Computed values

Formula & Space group & Theory & Result \\
\hline
Po3Bi2 & R-3m & rev-vdW-DF2 & volume of the unit cell (hexagonal axes) 553.4 Å³; number of formula units Z 3 \\
Ga4PBi3 & R3m & r2SCAN meta-GGA & cell volume V (hexagonal axes) 693.8 Å³; number of formula units Z 3; volume per atom 28.91 Å³ \\
trigonal HgSeTeZn & #156 & DFT (PBEsol) & unit cell volume 115.8 Å³; number of atoms in the cell 4 \\
orthorhombic CaGaInO4 & #63 & r2SCAN meta-GGA & volume of the conventional unit cell (Z = 4) 385.6 Å³ \\